{"formula": "PdBe₄BaN₄", "sg": "P4/mcc, No. 124", "xc": "r2SCAN+rVV10", "unit-cell volume (Z = 2) [Å³]": 279.0}
{"formula": "cubic SrTiO3", "sg": "Pm-3m", "xc": "DFT (PBEsol)", "unit-cell volume [Å³]": 59.27, "number of formula units Z": 1}
{"formula": "Al₃Ti₆C₂N", "sg": "Cm, No. 8", "xc": "MACE-MPA-0 (machine-learned potential)", "unit-cell volume (24 atoms) [Å³]": 327.1}
{"formula": "Ru₂Nb₂Y", "sg": "I4/mmm, No. 139", "xc": "DFT (r2SCAN)", "unit-cell volume [Å³]": 200.3, "number of atoms in the cell": 10, "volume per atom [Å³]": 20.03}
{"formula": "ZrMoN2", "sg": "R-3m", "xc": "PET-OMat-S (machine-learned potential)", "unit-cell volume (hexagonal axes, 12 atoms) [Å³]": 132.2}
{"formula": "Zn2I3Cl", "sg": "P2221", "xc": "r2SCAN+rVV10", "unit-cell volume [Å³]": 402.6, "number of formula units Z": 2}
{"formula": "ZnCdMnO₃", "sg": "P3̄m1, No. 164", "xc": "DFT (PBEsol)", "remark": "not the ground state", "unit-cell volume (Z = 2) [Å³]": 132.8}
{"formula": "Pt7Cu", "sg": "Fm-3m", "xc": "BEEF-vdW", "unit-cell volume (Z = 4) [Å³]": 496.1}
{"formula": "CuAuO", "sg": "Cmme, No. 67", "xc": "PBE+U", "unit-cell volume (Z = 4) [Å³]": 192.1, "volume per atom [Å³]": 16.01}
{"formula": "In3AlSb4", "sg": "Pc", "xc": "PET-OMat-S (machine-learned potential)", "unit-cell volume [Å³]": 557.7, "number of atoms in the cell": 16}
{"formula": "MnNi5P", "sg": "P4/mmm", "xc": "DFT (PBEsol)", "unit-cell volume [Å³]": 77.96, "number of formula units Z": 1}
{"formula": "CoCu₂O₄", "sg": "C2/m, No. 12", "xc": "r2SCAN+U", "unit-cell volume [Å³]": 140.7, "number of formula units Z": 2}
{"formula": "Li2TaAsO6", "sg": "R3", "xc": "MACE-MPA-0 (machine-learned potential)", "unit-cell volume (hexagonal axes) [Å³]": 298.7, "number of atoms in the cell": 30}
{"formula": "SrSe", "sg": "P6₃/mmc, No. 194", "xc": "PBE0", "unit-cell volume [Å³]": 124.7, "number of formula units Z": 2}
{"formula": "2H-GeI₂", "xc": "hybrid DFT (HSE06)", "unit-cell volume [Å³]": 119.5, "number of formula units Z": 1, "volume per atom [Å³]": 39.82}
{"formula": "Y2Co17", "sg": "R-3m", "xc": "DFT (r2SCAN)", "unit-cell volume (hexagonal axes) [Å³]": 715.9, "number of atoms in the cell": 57}